Computed values

Calculations on francium silver tin fluoride (FrAgSnF₆) [P312, no. 149] with PET-MAD-S 1.6+D3(BJ) (machine-learned potential) yield a cell volume V (Z = 1) of 197.9 Å³. Calculations on MgHg3Te4 [P-43m] with WC yield a cell volume V of 277.2 Å³ and a number of atoms in the cell of 8. Calculations on barium manganese tin phosphide (Ba₂Mn₂SnP₄) [P4̄m2, no. 115] with r²SCAN yield a cell volume V of 216.0 Å³ and a number of formula units Z of 1. With GGA-PBEsol, we obtain for zinc tin diphosphide [R3m, no. 160] (remark: doubtful: it relaxed to a cell whose proportions differ from the given one's by over 8%) a cell volume V (hexagonal axes) of 267.3 Å³, a number of formula units Z of 3 and a volume per atom of 22.27 Å³. Calculations on the Pt-In compound Pt₂In₃ [P3̄m1, no. 164] with r2SCAN+SOC yield a cell volume V of 100.3 Å³ and a number of atoms in the cell of 5. Calculations on the Ba-Sr-Ca compound Ba₃Sr₈Ca₃ [C2/m, no. 12] with r²SCAN yield a cell volume V (28 atoms) of 1581 Å³. Calculations on calcium tungsten oxide (CaW₆O₁₂) [R3̄, no. 148] with r²SCAN yield a cell volume V (hexagonal axes, 57 atoms) of 714.8 Å³. With PET-MAD-S 1.6 (machine-learned potential), we obtain for cesium indium iodide (CsInI₄) [Cmmm, no. 65] a cell volume V of 614.6 Å³ and a number of atoms in the cell of 12. Calculations on SrCa₂Ga₃Ge₃H₃ [R3, no. 146] with r²SCAN yield a cell volume V (hexagonal axes) of 649.7 Å³ and a number of formula units Z of 3. With rVV10, we obtain for the Ni-Co-In compound NiCo₂In₃ [P4/mmm, no. 123] a cell volume V of 94.66 Å³ and a number of formula units Z of 1. With HSE, we obtain for CdCu2GeTeSe3 [Cm] a cell volume V of 395.2 Å³ and a number of atoms in the cell of 16. Calculations on BiTiAsO₅ [P1̄, no. 2] with r2SCAN+rVV10 yield a cell volume V of 222.7 Å³ and a number of atoms in the cell of 16. Calculations on niobium tungsten sulfide (NbW₃S₈) [Pm, no. 6] with rVV10 yield a cell volume V (12 atoms) of 225.6 Å³. With GGA-PBE, we obtain for Ti₂SnGeO₈ [Immm, no. 71] a cell volume V of 262.2 Å³ and a number of atoms in the cell of 24. Calculations on platinum indium silicide (PtInSi₂) [P1, no. 1] with r²SCAN yield a cell volume V of 1580 Å³, a number of formula units Z of 20 and a volume per atom of 19.75 Å³. Calculations on lead lanthanum niobium oxide (Pb₂LaNbO₆) [C2/m, no. 12] with MACE-MPA-0 (machine-learned potential) yield a cell volume V (20 atoms) of 318.3 Å³. With r²SCAN, we obtain for barium aluminum borate difluoride [P6̄2c, no. 190] a cell volume V of 193.8 Å³ and a number of atoms in the cell of 16. With PET-OMat-S (machine-learned potential), we obtain for hcp palladium [P6₃/mmc, no. 194] a cell volume V (2 atoms) of 30.77 Å³. Calculations on AlInS2 [R3m] with r²SCAN yield a cell volume V (hexagonal axes) of 241.6 Å³, a number of atoms in the cell of 12 and a volume per atom of 20.14 Å³. Calculations on calcium gallium aluminum germanide (Ca₂Ga₃Al₄Ge) [P4̄m2, no. 115] with r²SCAN yield a cell volume V (10 atoms) of 203.3 Å³. Calculations on RbZr3I4Br2 [P-1] with r2SCAN+D3 yield a cell volume V (20 atoms) of 665.2 Å³. Calculations on europium palladium silicide (EuPd₂Si₂) [I4/mmm, no. 139] with PBE0 yield a cell volume V (10 atoms) of 179.9 Å³. Calculations on scandium gold germanide (ScAuGe) [F4̄3m, no. 216] with r²SCAN yield a cell volume V (12 atoms) of 242.3 Å³. With BEEF-vdW, we obtain for the Ni-Pt-Cu-Ga compound Ni₅PtCu₄Ga₂ [C2/m, no. 12] a cell volume V of 297.1 Å³, a number of formula units Z of 2 and a volume per atom of 12.38 Å³. Calculations on BAl3As4 [Amm2] with GFN1-xTB (tight binding) yield a cell volume V of 311.3 Å³ and a number of formula units Z of 2. With MACE-MPA-0 (machine-learned potential), we obtain for the W-Fe-Ni compound WFe₂Ni [P4/mmm, no. 123] a cell volume V (Z = 1) of 47.22 Å³. Calculations on EuClF [P-62m] with r²SCAN yield a cell volume V (9 atoms) of 171.0 Å³. Calculations on trilithium arsenide [P6₃/mmc, no. 194] with HSE yield a cell volume V of 126.3 Å³ and a number of formula units Z of 2. Calculations on Cu2GaAlO4 [P-3m1] with GGA-PBEsol yield a cell volume V of 83.46 Å³, a number of formula units Z of 1 and a volume per atom of 10.43 Å³. With HSE06+D3, we obtain for ScSbTe₃ [Pnma, no. 62] a cell volume V (Z = 4) of 600.8 Å³. Calculations on TiCo3N [Pm-3m] with MACE-MPA-0 (machine-learned potential) yield a cell volume V (Z = 1) of 52.34 Å³. With HSE, we obtain for BaSrSnTe3 [C2] a cell volume V of 925.5 Å³ and a number of atoms in the cell of 24.